DFT results

We ran GW (G₀W₀@r2SCAN) on Ag2In2Te3Se (C2) and found that its spectral weight of the quasiparticle peak at the VBM is 0.73 and its quasiparticle weight at the conduction band minimum is 0.76.
When KLiTlF5 (C2/c) is calculated with DFT (r2SCAN), the E_above_hull is 37 meV per atom, the cohesive energy (E$_{coh}$) is 3.68 eV/atom, the ρ$_{calc}$ is 4.37 g cm⁻³ and the ΔH$_f$ (incl. SOC) is -2.552 eV/atom.
When intermetallic SrAu$_6$In$_4$ (P$\bar{6}$, #174) is calculated with DFT (r2SCAN), the Sr-4d N(E$_F$) per eV per Sr atom is 0.50, the Au-5d N(E$_F$) per eV per Au atom is 0.096, the In-5s N(E$_F$) per eV per In atom is 0.11 and the In-5p N(E$_F$) per eV per In atom is 0.52.
We ran DFT-PBEsol on a neutral He interstitial in Ag9In2Ga (P4/mmm) (24-atom cell, from the pure elements) and found that its E$_f$ is 3.07 eV.
We ran DFT-PBEsol on intermetallic LiMnAu$_2$ (Fm$\bar{3}$m, #225) (spin-parallel state) and found that its maximum site-projected spin moment is 3.874 μ_B, its density of states N(E) averaged over approximately E$_F$ ± 0.4 eV is 0.429 states/eV per atom and its degree of spin polarisation around E$_F$ is -38.05 %.
We ran DFT (r2SCAN) on the (110) surface of Li2TiF6 (P42/mnm) (ending in F over 2 F) and found that its directionally averaged tensile surface stress is 0.4 N/m.
We ran r2SCAN+rVV10 with HSE06 band edges on Pnma Fe3C(110) on Pn-3m SiC2N4(111) (remark: this method failed a lab check: a barrier's change between two metals on one substrate) and found that its φ$_{Bn}$ is 3.01 eV and its φ$_{Bp}$ is 2.55 eV.
When Cd3Te2S (P3m1) is calculated with r2SCAN+rVV10, the ratio of bulk to shear moduli (K/G) is 3.35, the v$_l$ is 3.44 km s⁻¹, the v$_t$ is 1.59 km s⁻¹, the average elastic wave velocity v$_m$ is 1.79 km s⁻¹, the characteristic Debye temperature Θ is 170 K and the κ$_{min}$ is 0.37 W m⁻¹ K⁻¹.
When Pb$_5$CdSe$_6$ (lead cadmium selenide) (C2/m, #12) is calculated with DFT (r2SCAN), the average volume per atom is 28.4 A^3/atom.
When CaZn2Ga6 (P4/mmm) is calculated with DFT (r2SCAN), the formation energy from the elements is -0.09 eV/atom.
When the (131) intermetallic HfTi$_2$Nb$_3$ surface (Cmmm, #65) is calculated with DFT-PBEsol, the electron work function is 4.48 eV.
We ran r2SCAN+rVV10 on Cs$_3$Hf$_2$P$_5$S$_{18}$ (Cc, #9) and found that its mean Cs Bader volume is 39.4 Å3, its mean Hf Bader volume is 12.2 Å3, its mean P Bader volume is 10.0 Å3 and its mean S Bader volume is 31.3 Å3.